First-principles data

PBEsol predicts that Zn₃Cu (space group No. 139) has a unit cell volume (Z = 2) of 103.4 Å³.

PBEsol gives TiRu₂Ge (space group No. 225) a unit cell volume (16 atoms) of 217.2 Å³.